{"compound": "rhombohedral Y₆IrO₁₂", "space_group": "R3̄, No. 148", "system": "+4.5% [0001] uniaxial strain, lateral dimensions fixed", "method": "r2SCAN meta-GGA", "remark": "doubtful", "harmonic mean of the directional hole effective masses [mₑ]": 3.527}
{"compound": "SnSi3", "space_group": "I-42d", "method": "DFT (PBEsol)", "harmonic mean of the directional hole effective masses [mₑ]": 0.175}
{"compound": "monoclinic SrScAgTe₃", "space_group": "P2₁/m, No. 11", "method": "DFT (PBEsol)", "remark": "doubtful: the gap is so narrow that the bands may be inverted", "harmonic mean of the directional hole effective masses [mₑ]": 0.258}
{"compound": "hexagonal CaLiP", "space_group": "P6₃/mmc, No. 194", "method": "rMS-RPBEl", "harmonic mean of the directional hole effective masses [mₑ]": 0.314}